We ran DFT-r2SCAN on BaNi₆Ga₁₂ intermetallic (space group R3̄m) and found that its unit cell volume (hexagonal axes) is 885.2 Å³ and its number of atoms in the cell is 57.

When CaZrO₃ (calcium zirconium oxide) (space group R3̄c) is calculated with rigid-ion Morse (force field), the unit cell volume (hexagonal axes, 30 atoms) is 397.7 Å³.

When CsCl-type CuSc is calculated with r2SCAN0, the unit cell volume (Z = 1) is 34.34 Å³ and the volume per atom is 17.17 Å³.

When Zn2MoO4(TeO3) (space group P21) is calculated with r2SCAN+D4, the unit cell volume (22 atoms) is 305.4 Å³ and the volume per atom is 13.88 Å³.

We ran MACE-MPA-0 (machine-learned potential) on BiCoO₂S (space group P4mm) and found that its unit cell volume (5 atoms) is 79.95 Å³.

When Cd₂P₄SiSn (space group I4̄) is calculated with DFT-PBEsol, the unit cell volume is 366.6 Å³ and the number of formula units Z is 2.

We ran MEAM (force field) on Co4Pt3 (space group I4/mmm) and found that its unit cell volume (14 atoms) is 182.8 Å³.

When CrHf₂N₄ (chromium hafnium nitride) (space group R3m) is calculated with DFT-r2SCAN, the unit cell volume (hexagonal axes, 21 atoms) is 241.7 Å³.

We ran DFT-PBEsol on BrCIN₂Sr₂ (space group Cm) and found that its unit cell volume (14 atoms) is 345.0 Å³.

When TaVO₅ (tantalum vanadium oxide) (space group I4mm) is calculated with PET-MAD-S 1.6 (machine-learned potential), the unit cell volume (14 atoms) is 236.7 Å³ and the volume per atom is 16.91 Å³.

When Sn2TeSe6 (space group C2/m) is calculated with rVV10, the unit cell volume is 502.9 Å³ and the number of formula units Z is 2.

We ran PET-OMAD-S (machine-learned potential) on HfSnSe₄ (hafnium tin selenide) (space group Imma) and found that its unit cell volume is 615.2 Å³ and its number of atoms in the cell is 24.

We ran optB88-vdW on half-Heusler TiPtGe (space group F-43m) and found that its unit cell volume (12 atoms) is 215.6 Å³.

When Na₂PdC₂ (sodium palladium carbide) (space group P3̄m1) is calculated with MACE-MPA-0 (machine-learned potential), the unit cell volume (5 atoms) is 93.20 Å³.

When TlGaSSe (space group P-6m2) is calculated with rVV10, the unit cell volume is 217.3 Å³ and the number of formula units Z is 2.

When B₁₂N₂Zn₅ (space group R3̄m) is calculated with DFT-r2SCAN, the unit cell volume (hexagonal axes) is 554.0 Å³ and the number of formula units Z is 3.

We ran DFT-r2SCAN on AlHfO₉Sr₃Ta (space group P3m1) and found that its unit cell volume is 187.7 Å³ and its number of formula units Z is 1.

We ran r2SCAN+U on As₂FeNaO₇ (space group C2) and found that its unit cell volume is 270.4 Å³ and its number of formula units Z is 2.

We ran r2SCAN+U on SrMnWO6 (space group P2/c) and found that its unit cell volume is 243.0 Å³ and its number of atoms in the cell is 18.

We ran DFT-r2SCAN on PdAu₂Hg intermetallic (space group P4/mmm) and found that its unit cell volume is 70.08 Å³, its number of atoms in the cell is 4 and its volume per atom is 17.52 Å³.

We ran rVV10 on NbW2S6 (space group Cm) and found that its unit cell volume (18 atoms) is 340.6 Å³ and its volume per atom is 18.92 Å³.

We ran DFT-HSE06 on MgS₃Te₂Zn₄ (space group R3m) and found that its unit cell volume (hexagonal axes) is 723.0 Å³, its number of formula units Z is 3 and its volume per atom is 24.10 Å³.

When GeO₃Sn (space group Cmcm) is calculated with MACE-MPA-0+D3(BJ) (machine-learned potential), the unit cell volume is 266.8 Å³ and the number of formula units Z is 4.

We ran SevenNet-l3i5 (machine-learned potential) on Ge₃Pb₂Si (space group P3m1) and found that its unit cell volume is 342.9 Å³ and its number of atoms in the cell is 12.

When ReFeRhGe (rhenium iron rhodium germanide) (space group F4̄3m) is calculated with DFT-HSE06 (remark: doubtful), the unit cell volume (16 atoms) is 219.5 Å³.

We ran SevenNet-l3i5 (machine-learned potential) on Hf₂Ge (hafnium germanide) (space group I4/mcm) and found that its unit cell volume (12 atoms) is 233.4 Å³ and its volume per atom is 19.45 Å³.

We ran DFT (LDA) on Ca₂SSb₂Sr₂ (space group I4/mmm) and found that its unit cell volume is 431.0 Å³ and its number of atoms in the cell is 14.

When YNi₃Zn₂ intermetallic (space group Cmmm) is calculated with DFT-PBEsol, the unit cell volume (Z = 2) is 169.2 Å³ and the volume per atom is 14.10 Å³.

When Al₃AsGa₃P₅ (space group P1) is calculated with DFT-PBEsol, the unit cell volume (Z = 1) is 248.2 Å³.

When GeO₈Si₂Zr (space group P3) is calculated with MACE-MPA-0 (machine-learned potential), the unit cell volume (12 atoms) is 228.4 Å³.

We ran DFT-PBE on SmFe₂S₄ (samarium iron sulfide) (space group Cccm) and found that its unit cell volume (Z = 4) is 559.7 Å³.

We ran optB88-vdW on CdSSeSn (space group R3m) and found that its unit cell volume (hexagonal axes, 12 atoms) is 299.4 Å³.